Simulation summary

## NbS2Cl2 [#12], temperature: 300 K
r2SCAN+rVV10 results
frequency below which heat is carried in 100 nm grains (50%): 64 cm-1
frequency below which heat is carried in 100 nm grains (90%): 127 cm-1

## terbium vanadium oxide TbVO4 [#141], temperature: 300 K
r2SCAN results
frequency below which heat is carried in 100 nm grains (50%): 75 cm-1
frequency below which heat is carried in 100 nm grains (90%): 283 cm-1